DFT results

| Formula | Symmetry | System | Theory | Remark | Highest optical phonon frequency at Γ [1/cm] |
|---|---|---|---|---|---|
| FeLi2SiO4 | P21/c | - | r2SCAN+U | without LO-TO splitting | 971 |
| FrCsAt2 | P4/mmm | +0.8% biaxial strain in the (001) plane | DFT-r2SCAN | without LO-TO splitting | 51 |